Computed values

formula, space group, functional, result
Y2IrCu2, C2/c, r2SCAN, Im ε_inter at ħω = 3 eV 14; Im ε_inter at ħω = 5 eV 7.4
Bi2P4O13, C2/c, r2SCAN, frequency of the most intense IR-active phonon 1137 cm-1; IR intensity of the most intense mode 4026 km/mol; IR intensity summed over all modes 18376 km/mol; maximum polar LO phonon wavenumber 1262 cm-1
Na3Y3PtO8, "R-3m, rhombohedral", r2SCAN, shortest Pt–O distance 2.08 Å; shortest Y–O distance 2.24 Å; shortest Na–O distance 2.46 Å
carbon diselenide(112) surface, "Cmce, orthorhombic", r2SCAN+rVV10, surface energy γ 0.13 J/m2
MnFe2, "Cmcm, orthorhombic", r2SCAN, average QTAIM atomic volume of Mn 12.5 Å³; average QTAIM atomic volume of Fe 13.0 Å³
Ag2NiCr3Se8, R-3m, r2SCAN, rms atomic displacement of silver per Cartesian direction at 0 K 0.044 Å; rms atomic displacement of nickel per Cartesian direction at 0 K 0.042 Å; rms atomic displacement of chromium per Cartesian direction at 0 K 0.045 Å; rms atomic displacement of selenium per Cartesian direction at 0 K 0.042 Å
Ta3TiC4, "Pmmm, orthorhombic", r2SCAN, cell volume per atom 10.9 A^3/atom
FrFe2S3, "Cmcm, orthorhombic", r2SCAN+rVV10, energy above hull (E_hull) 0.0 meV per atom; density ρ 4.64 g/cm³; spin-orbit-corrected formation energy per atom -0.932 eV/atom
CsK3Br4, Cmmm, r2SCAN+rVV10, average QTAIM atomic volume of Cs 38.7 Å³; average QTAIM atomic volume of K 22.8 Å³; average QTAIM atomic volume of Br 48.6 Å³
BaCaPb, Pnma, HSE06, computed band-gap energy 0.61 eV
K2Pd3Te4, Fmmm, r2SCAN+rVV10, rigidity modulus 9 GPa; tensile modulus 24 GPa
La2Ir2Ni, "Immm, orthorhombic", PBEsol, lowest zone-center optical phonon frequency (negative if imaginary) 63.19 cm-1